Calculated properties

With DFT-r2SCAN, we obtain for monoclinic Sc8OsAg2 [C2/m, monoclinic] an imaginary part of the dielectric constant due to interband transitions at 3 eV of 13 and an imaginary part of the dielectric constant due to interband transitions at 5 eV of 5.2.